r²SCAN+rVV10 predicts that C32H22Cl2N2O4Pd (P-1) has a unit cell volume (63 atoms) of 648.9 Å³.

PET-OMat-S (machine-learned potential) predicts that ScInTe2 (R3m) has a unit-cell volume (hexagonal axes) of 376.5 Å³, a number of formula units Z of 3 and a volume per atom of 31.38 Å³.

r²SCAN+rVV10 gives K3USe4 (P2/c) a cell volume of 504.0 Å³ and a number of formula units Z of 2.

PET-MAD-S 1.6+D3(BJ) (machine-learned potential) predicts that ZnCd2Hg3Te6 (P3m1) has a cell volume V (Z = 1) of 402.6 Å³ and a volume per atom of 33.55 Å³.

DFT-HSE06 predicts that Zr3Rh2PdAlIn2 (Amm2) has a cell volume (Z = 2) of 330.8 Å³.

DFT-PBEsol gives CuAl2O4 (Fd-3m) a unit-cell volume (Z = 8) of 533.8 Å³ and a volume per atom of 9.532 Å³.

DFT-r2SCAN gives Li2AuSb (F-43m) a unit cell volume (Z = 4) of 280.3 Å³ and a volume per atom of 17.52 Å³.

DFT-PBE predicts that LaBi3 (Pm-3m) has a conventional cell volume of 126.9 Å³ and a number of atoms in the cell of 4.